[HSE06] Cu11Mg4O15 (Pm): calculated direct band gap = 3.35 eV
[HSE06] orthorhombic Hf₂K₂O₅ (Pnna, orthorhombic): calculated direct band gap = 6.15 eV, bandgap calculated with spin–orbit coupling (SOC) = 6.11 eV, calculated min. direct gap (incl. SOC) = 6.14 eV